Calculated properties

In$_{0.625}$Mn$_{0.375}$N in P6$_{3}$mc, randomly substituted solid solution
functional: r²SCAN
average sphere-integrated spin moment magnitude per Mn atom: 3.08 μ_B

Bi1.75Fe0.25S3 in P1, random alloy
functional: r2SCAN+rVV10
remark: The cell didn't keep the structure that is given, since its atoms moved up to 1.2 Å from their sites, so its values are those of a distorted form
average sphere-integrated spin moment magnitude per Fe atom: 3.72 μ_B
average sphere-integrated spin moment magnitude per S atom: 0.06 μ_B

Co$_{2}$Fe$_{0.25}$Ta$_{0.75}$Ga in Fm$\bar{3}$m, randomly substituted solid solution
functional: r²SCAN
average sphere-integrated spin moment magnitude per Co atom: 1.16 μ_B
average sphere-integrated spin moment magnitude per Ta atom: 0.11 μ_B
average sphere-integrated spin moment magnitude per Fe atom: 3.09 μ_B

CrFeB in I4/mcm, randomly substituted solid solution
functional: r²SCAN
average sphere-integrated spin moment magnitude per Fe atom: 2.24 μ_B
average sphere-integrated spin moment magnitude per Cr atom: 0.42 μ_B
average sphere-integrated spin moment magnitude per B atom: 0.06 μ_B

Cu$_{2}$Zn$_{0.5}$Co$_{0.5}$GeS$_{4}$ in I$\bar{4}$2m, randomly substituted solid solution
functional: r²SCAN
average sphere-integrated spin moment magnitude per Co atom: 2.25 μ_B